First-principles data

a-Ge32Si29Te39; r2SCAN+rVV10 (remark: a learned potential made the glass); harmonic lattice specific heat C_V at 100 K: 0.192 J/(g K); harmonic lattice specific heat C_V at 150 K: 0.235 J/(g K); harmonic lattice specific heat C_V at 200 K: 0.259 J/(g K); harmonic lattice specific heat C_V at 250 K: 0.274 J/(g K); harmonic lattice specific heat C_V at 300 K: 0.283 J/(g K); harmonic lattice specific heat C_V at 400 K: 0.293 J/(g K)